Task: estimate the r²SCAN result for Ti12Sn3Bi (Pmmm).
Answer: nearest neighbours (Ti–Ti) 2.58 Å, nearest neighbours (Ti–Sn) 2.93 Å and nearest neighbours (Ti–Bi) 2.96 Å

Q: What does r2SCAN+U give for Sr2La2MgMnO8 (No. 25)?
A: The nearest neighbours (Mn–O) is 1.86 Å, the nearest neighbours (Mg–O) is 1.98 Å, the nearest neighbours (La–O) is 2.32 Å and the nearest neighbours (Sr–O) is 2.38 Å.

Task: estimate the r²SCAN result for Sc2Cr4Ge5 (No. 72).
Answer: nearest neighbours (Cr–Ge) 2.49 Å and nearest neighbours (Sc–Ge) 2.68 Å

Q: What does r2SCAN+U give for Ba4YbMn3O12 (No. 166)?
A: The nearest neighbours (Mn–O) is 1.85 Å, the nearest neighbours (Yb–O) is 2.15 Å and the nearest neighbours (Ba–O) is 2.83 Å.

Task: estimate the r²SCAN result for Fe3Ni2Pt4 (C2/m).
Answer: nearest neighbours (Fe–Pt) 2.55 Å and nearest neighbours (Fe–Ni) 2.61 Å

Q: What does r²SCAN give for YSc3P3 (No. 198)?
A: The nearest neighbours (Sc–P) is 2.60 Å and the nearest neighbours (Y–P) is 2.72 Å.

Q: What does r²SCAN give for Pt6Cu5 (No. 2)?
A: The nearest neighbours (Pt–Cu) is 2.61 Å.

Task: estimate the r2SCAN+rVV10 result for AuCl2 (No. 2).
Answer: nearest neighbours (Au–Cl) 2.30 Å